Computed values

## CoNiFe6 (Cmmm)
HSE results
cell volume: 192.0 Å³
number of atoms in the cell: 16
volume per atom: 12.00 Å³

## PbCO3 (R3m)
r²SCAN+rVV10 results
cell volume (hexagonal axes, Z = 3): 191.4 Å³